Computed values

formula	space group	functional	result
YNi3Ga2	P6/mmm	DFT-r2SCAN	Cv(50 K) 39.6 J/(mol K); Cv(100 K) 93.6 J/(mol K); Cv(200 K) 130.8 J/(mol K); Cv(298 K) 140.4 J/(mol K); Cv(600 K) 147.6 J/(mol K); Cv(1000 K) 148.8 J/(mol K)
Ti6Rh5Au	Immm, No. 71	DFT-r2SCAN	formation energy relative to the convex hull 48 meV atom⁻¹; cohesive energy (E_coh) 5.60 eV/atom; D(EF) 0.91 per eV per atom; Sommerfeld parameter γ from the bare DOS at EF 25.7 mJ/(mol K²); crystallographic density Dx 9.20 g/cm^3; formation enthalpy with spin-orbit coupling -0.717 eV/atom